Simulation summary

formula; space group; theory; result
PaY2Li2Se6; No. 12; r2SCAN+rVV10; magnetic moment on the protactinium atom 0.95 μ_B
Al2Eu2SrGe4; No. 12; r2SCAN meta-GGA; magnetic moment on the europium atom 6.82 μ_B
ScCe2Tl3S6; No. 12; r2SCAN+rVV10; magnetic moment on the cerium atom 0.99 μ_B
UPbF6; No. 225; r2SCAN+U; magnetic moment on the uranium atom 1.67 μ_B
NpCuCaSe3; No. 63; r2SCAN meta-GGA; magnetic moment on the neptunium atom 3.73 μ_B
NbInF5; No. 74; r2SCAN+rVV10; magnetic moment on the niobium atom 0.47 μ_B
NaCuZr2F11; P-1; r2SCAN+U; magnetic moment on the copper atom 0.83 μ_B
PuPbCsS3; No. 11; r2SCAN+rVV10; magnetic moment on the plutonium atom 4.73 μ_B